- 1T-niobium disulfide: GFN1-xTB (tight binding) unit cell volume (3 atoms) 45.90 Å³, volume per atom 15.30 Å³
- hcp magnesium (space group P6<sub>3</sub>/mmc): LAK unit cell volume (2 atoms) 44.64 Å³
- Mo (molybdenum): DFT (PBEsol) unit cell volume 30.71 Å³, number of atoms in the cell 2
- SrPdFeBi2 (space group F222): PET-OMat-S (machine-learned potential) unit cell volume (Z = 4) 530.4 Å³
- La<sub>6</sub>CoRu intermetallic (space group R-3): r2SCAN meta-GGA unit cell volume (hexagonal axes, 24 atoms) 808.3 Å³
- ScZrBi intermetallic (space group I4/mmm): r2SCAN+rVV10 unit cell volume (Z = 4) 287.6 Å³, volume per atom 23.97 Å³
- Ni3Sn-type Sc<sub>3</sub>In: DFT (PBEsol) unit cell volume (8 atoms) 178.5 Å³
- Er3AlC (space group Pm-3m): r2SCAN meta-GGA unit cell volume 111.2 Å³, number of atoms in the cell 5, volume per atom 22.23 Å³
- Sr<sub>4</sub>SiAs<sub>4</sub> (space group P-43n): r2SCAN+rVV10 unit cell volume (72 atoms) 2055 Å³
- manganese niobium iodide (MnNbI<sub>6</sub>) (space group Pnnm): r2SCAN+U+rVV10 unit cell volume 587.8 Å³, number of formula units Z 2
- C16H16BrNO2 (space group P-1): r2SCAN+rVV10 unit cell volume 646.6 Å³, number of atoms in the cell 72
- CaAu<sub>6</sub>Sn intermetallic (space group P-1): r2SCAN meta-GGA unit cell volume 163.3 Å³, number of atoms in the cell 8